Computed values

When In3SeF7 (No. 156) is calculated with SevenNet-0+D3(BJ) (machine-learned potential), the unit cell volume is 231.1 Å³, the number of atoms in the cell is 11 and the volume per atom is 21.01 Å³.